First-principles data

cubic HgCsBr3 (Pm-3m, cubic) | LAK | conventional cell volume (Z = 1): 183.1 Å³ | volume per atom: 36.62 Å³
tetragonal PtPb31Se32 (P4/mmm, tetragonal) | HSEsol | conventional cell volume (Z = 1): 1802 Å³